First-principles data

Compound; Symmetry; Method; Result; measured
tetragonal Eu2CaAsCl3; #123; r2SCAN+rVV10; "site-resolved magnetic moment (Eu) 6.82 Bohr magnetons; site-resolved magnetic moment (As) -0.08 Bohr magnetons"; -
tetragonal GaPtO4; #109; r2SCAN; site-resolved magnetic moment (Pt) 0.30 Bohr magnetons; -
tetragonal ZrSc2YSb2; #107; r2SCAN; "site-resolved magnetic moment (Y) 0.04 Bohr magnetons; site-resolved magnetic moment (Sc) 0.43 Bohr magnetons; site-resolved magnetic moment (Zr) 0.11 Bohr magnetons"; -
SrCoRuO5; C2/c; r2SCAN+U; "site-resolved magnetic moment (Co) 2.71 Bohr magnetons; site-resolved magnetic moment (Ru) -1.45 Bohr magnetons"; -
monoclinic TcRbI6; #12; r2SCAN+rVV10; site-resolved magnetic moment (Tc) 2.21 Bohr magnetons; -
Ta4Cr2C3P3; C2/c; r2SCAN; site-resolved magnetic moment (Cr) 2.21 Bohr magnetons; -
orthorhombic NpPtCsS3; #63; r2SCAN+rVV10; "site-resolved magnetic moment (Pt) -0.20 Bohr magnetons; site-resolved magnetic moment (Np) 2.93 Bohr magnetons"; -
tetragonal Ni9CoHf2; #123; r2SCAN; site-resolved magnetic moment (Co) 2.22 Bohr magnetons; -
monoclinic MnGdTeO6; #15; r2SCAN+U; "site-resolved magnetic moment (Gd) 6.87 Bohr magnetons; site-resolved magnetic moment (Mn) 3.37 Bohr magnetons"; -
monoclinic NpKCs2O4; #10; r2SCAN; site-resolved magnetic moment (Np) 1.71 Bohr magnetons; -
monoclinic CuSeO4 (copper selenate); #15; r2SCAN; site-resolved magnetic moment (Cu) 0.69 Bohr magnetons; CuSeO4 (Pnma): ordered moment 0.9 μB (for Cu, 7.2 K)
tetragonal GaRhNiNb; #119; r2SCAN; "site-resolved magnetic moment (Nb) 0.19 Bohr magnetons; site-resolved magnetic moment (Ni) 0.61 Bohr magnetons; site-resolved magnetic moment (Rh) 0.18 Bohr magnetons"; -
antifluorite potassium hexabromoiridate(IV); -; r2SCAN+rVV10; "site-resolved magnetic moment (Ir) 0.51 Bohr magnetons; site-resolved magnetic moment (Br) 0.05 Bohr magnetons"; -
Ti4TaCo5; P4/mmm; r2SCAN; site-resolved magnetic moment (Ta) 0.17 Bohr magnetons; -
rhombohedral NpIn2NaBr6; #146; r2SCAN+U; site-resolved magnetic moment (Np) 3.77 Bohr magnetons; -
cubic Fe5ZnO8; #216; r2SCAN; site-resolved magnetic moment (Zn) 0.04 Bohr magnetons; -
cubic NpRb2Cl6; #225; r2SCAN+U; site-resolved magnetic moment (Np) 2.86 Bohr magnetons; -
triclinic C20H8CoN6S8; #2; r2SCAN+rVV10; site-resolved magnetic moment (Co) 1.03 Bohr magnetons; -
cubic RhRb2Cl6; #225; r2SCAN+rVV10; "site-resolved magnetic moment (Rh) 0.55 Bohr magnetons; site-resolved magnetic moment (Cl) 0.05 Bohr magnetons"; -
Eu3Ti2O5; Immm; r2SCAN+U; site-resolved magnetic moment (Ti) 0.28 Bohr magnetons; -
tetragonal Mn2NiGa; I-4m2; r2SCAN; site-resolved magnetic moment (Ni) 0.21 Bohr magnetons; -
FeAm3O6; Cmc21; r2SCAN+U; site-resolved magnetic moment (Fe) -3.66 Bohr magnetons; -
rhombohedral ThAg3Br8; #166; r2SCAN+rVV10; site-resolved magnetic moment (Ag) 0.12 Bohr magnetons; -
tetragonal Cu2TiSc3; #99; r2SCAN; site-resolved magnetic moment (Ti) 0.86 Bohr magnetons; -
D019 SnFe3; -; r2SCAN; "site-resolved magnetic moment (Fe) 2.78 Bohr magnetons; site-resolved magnetic moment (Sn) -0.10 Bohr magnetons"; ordered moment 2.27 μB (D0_19, for Fe, 77 K)
ZrCoGe; P4/nmm; r2SCAN; "site-resolved magnetic moment (Zr) -0.03 Bohr magnetons; site-resolved magnetic moment (Co) 0.97 Bohr magnetons"; -
MnRhAl2; P4/mmm; r2SCAN; "site-resolved magnetic moment (Mn) 2.89 Bohr magnetons; site-resolved magnetic moment (Rh) -0.12 Bohr magnetons; site-resolved magnetic moment (Al) -0.06 Bohr magnetons"; -
Cu3Au-type PtNi3; -; r2SCAN; "site-resolved magnetic moment (Ni) 0.90 Bohr magnetons; site-resolved magnetic moment (Pt) 0.36 Bohr magnetons"; -
rhombohedral Ga2Zn2SrBa2; #166; r2SCAN+rVV10; site-resolved magnetic moment (Ga) -0.05 Bohr magnetons; -
hexagonal PtNi6Fe; #187; r2SCAN; "site-resolved magnetic moment (Fe) 3.25 Bohr magnetons; site-resolved magnetic moment (Pt) 0.38 Bohr magnetons"; -
monoclinic Ga2MgSr8; #12; r2SCAN; "site-resolved magnetic moment (Mg) 0.22 Bohr magnetons; site-resolved magnetic moment (Ga) 0.16 Bohr magnetons"; -
V2FeNi; P4/mmm; r2SCAN; "site-resolved magnetic moment (V) 1.45 Bohr magnetons; site-resolved magnetic moment (Fe) -2.34 Bohr magnetons; site-resolved magnetic moment (Ni) 0.52 Bohr magnetons"; -